DFT results

Compound, Symmetry, System, Theory, Remark, Result
orthorhombic Mg₃HgSe₄, Pmn2₁, at 300 K, r2SCAN+rVV10, -, lattice thermal conductivity 2.2 W/(m K); isotopically pure lattice thermal conductivity 2.2 W/(m K); lattice thermal conductivity in 100 nm grains 1.3 W/(m K); lattice thermal diffusivity 1.5 mm²/s; isochoric heat capacity 1.44 MJ/(m³ K); heat capacity weighted anharmonic linewidth percent of frequency 1.9
In4Se3S2, C2/m, at 300 K, r2SCAN+rVV10, "metallic, and in good metals electrons carry most of the heat; the lattice part leaves out scattering by electrons, so may be too high", lattice thermal conductivity (a) 1.3 W/(m K); lattice thermal conductivity (b) 2.2 W/(m K); lattice thermal conductivity (c) 1.1 W/(m K)
SrVSi2O6, C2/c, at 300 K, r2SCAN+U, -, lattice thermal conductivity (a) 6.9 W/(m K); lattice thermal conductivity (b) 5.1 W/(m K); lattice thermal conductivity (c) 8.4 W/(m K)
rhombohedral Ca₃SeO₆, R3̄, at 300 K, DFT (r2SCAN), -, lattice thermal conductivity 8.9 W/(m K); isotopically pure lattice thermal conductivity 9.0 W/(m K); lattice thermal conductivity in 100 nm grains 5.4 W/(m K); lattice thermal diffusivity 3.7 mm²/s; isochoric heat capacity 2.40 MJ/(m³ K); heat capacity weighted anharmonic linewidth percent of frequency 1.5
MgCd2O3, Cc, at 300 K, DFT (r2SCAN), -, lattice thermal conductivity (a) 8.7 W/(m K); lattice thermal conductivity (b) 7.1 W/(m K); lattice thermal conductivity (c) 8.6 W/(m K)
ZnCoSi2O6, C2/c, at 300 K, r2SCAN+U, -, lattice thermal conductivity 5.9 W/(m K); isotopically pure lattice thermal conductivity 5.9 W/(m K); lattice thermal conductivity in 100 nm grains 4.1 W/(m K); lattice thermal diffusivity 2.3 mm²/s; isochoric heat capacity 2.53 MJ/(m³ K); heat capacity weighted anharmonic linewidth percent of frequency 2.1
rhombohedral tricalcium tellurate, R3̄, at 300 K, DFT (r2SCAN), -, lattice thermal conductivity (a) 9.2 W/(m K); lattice thermal conductivity (b) 9.2 W/(m K); lattice thermal conductivity (c) 8.5 W/(m K)
trigonal LaAlTeO₆, P3̄1c, at 300 K, DFT (r2SCAN), -, lattice thermal conductivity 7.7 W/(m K); isotopically pure lattice thermal conductivity 7.8 W/(m K); lattice thermal conductivity in 100 nm grains 5.4 W/(m K); lattice thermal diffusivity 3.3 mm²/s; isochoric heat capacity 2.31 MJ/(m³ K); heat capacity weighted anharmonic linewidth percent of frequency 1.1
monoclinic MgMnSi₂O₆, C2/c, at 300 K, r2SCAN+U, -, lattice thermal conductivity (a) 3.8 W/(m K); lattice thermal conductivity (b) 2.8 W/(m K); lattice thermal conductivity (c) 6.5 W/(m K)
rhombohedral lanthanum oxide fluoride, R3̄m, at 600 K, DFT (r2SCAN), -, lattice thermal conductivity (a) 4.0 W/(m K); lattice thermal conductivity (b) 4.0 W/(m K); lattice thermal conductivity (c) 2.5 W/(m K)
monoclinic lanthanum pentaborate, P2₁/c, at 300 K, DFT (r2SCAN), -, lattice thermal conductivity 3.9 W/(m K); isotopically pure lattice thermal conductivity 3.9 W/(m K); lattice thermal conductivity in 100 nm grains 2.8 W/(m K); lattice thermal diffusivity 1.8 mm²/s; isochoric heat capacity 2.19 MJ/(m³ K); heat capacity weighted anharmonic linewidth percent of frequency 1.1
Ba2CrS3, Pnma, at 300 K, r2SCAN+rVV10, -, lattice thermal conductivity 1.8 W/(m K); isotopically pure lattice thermal conductivity 1.9 W/(m K); lattice thermal conductivity in 100 nm grains 1.4 W/(m K); lattice thermal diffusivity 1.3 mm²/s; isochoric heat capacity 1.46 MJ/(m³ K); heat capacity weighted anharmonic linewidth percent of frequency 2.0